CaIr4B4 (P4_2/n, No. 86) / r²SCAN / cell volume (18 atoms): 228.8 Å³
Cd3Zn4SSe6 (Cm, No. 8) / Stillinger-Weber (force field) / cell volume: 681.6 Å³ / number of atoms in the cell: 28
AuTeI (P2_1/c, No. 14) / OFR2 / cell volume: 397.4 Å³ / number of formula units Z: 4
SrBi2TiO6 (R32, No. 155) / GGA-PBEsol / cell volume (hexagonal axes, 30 atoms): 483.9 Å³
Y3CuZrS7 (P63mc) / r²SCAN / cell volume (Z = 2): 517.4 Å³ / volume per atom: 21.56 Å³
Sr2ScHfAs4 (P2/m, No. 10) / r2SCAN+rVV10 / cell volume: 197.7 Å³ / number of atoms in the cell: 8
fluorite-type PtAl2 (Fm-3m, No. 225) / GGA-PBE / cell volume: 210.1 Å³ / number of atoms in the cell: 12 / volume per atom: 17.51 Å³
Ba2OTe (P4/nmm) / GGA-PBE / cell volume: 261.5 Å³ / number of atoms in the cell: 8
PtSi2 (Fm-3m, No. 225) / HSE12+SOC / cell volume (12 atoms): 188.2 Å³
InSnBi (Pnma, No. 62) / MACE-MPA-0 (machine-learned potential) / cell volume (Z = 4): 360.7 Å³
Ni8GeSi7 (Cm, No. 8) / PET-OMAD-S (machine-learned potential) / cell volume: 383.6 Å³ / number of formula units Z: 2 / volume per atom: 11.99 Å³
LaPa3O9 (P3m1, No. 156) / r²SCAN / cell volume (Z = 1): 181.1 Å³
Ca2AcCuS4 (Cmcm, No. 63) / r²SCAN / cell volume: 726.4 Å³ / number of formula units Z: 4 / volume per atom: 22.70 Å³
RbAgBr3 (I4/m) / GGA-PBEsol / cell volume (Z = 4): 600.3 Å³
Sc2Ge2Se2S3 (P3m1, No. 156) / rev-vdW-DF2 / cell volume (Z = 1): 195.5 Å³
In2TeSe (P-6m2, No. 187) / LDA / cell volume: 502.6 Å³ / number of formula units Z: 4 / volume per atom: 31.42 Å³
Hf3CN2 (Immm) / GGA-PBE / cell volume: 143.6 Å³ / number of formula units Z: 2
Ta2NbW3Al2 (C2, No. 5) / GGA-PBEsol / cell volume: 257.3 Å³ / number of atoms in the cell: 16
AlSiCN (Pmc2_1, No. 26) / r2SCAN+rVV10 / cell volume: 83.04 Å³ / number of formula units Z: 2
TaW2Mo (Immm, No. 71) / LDA / cell volume (8 atoms): 125.1 Å³
MgBe(CN2)2 (C222) / HSE06 / cell volume (16 atoms): 186.1 Å³
ZrTaAs (Pnma) / r²SCAN / cell volume: 217.7 Å³ / number of formula units Z: 4
NaSi2 (P-3m1, No. 164) / optB86b-vdW / cell volume (3 atoms): 65.61 Å³
ordered Zr0.5Ti0.5Se2 (P4/nbm, No. 125) / CHGNet 0.3.0 (machine-learned potential) / cell volume: 282.7 Å³ / number of atoms in the cell: 12